Formula; Space group; Method; Modulus of rigidity [GPa]; Young's modulus E [GPa]
tetragonal YRuSi3; I4mm, tetragonal; r2SCAN; 58; 151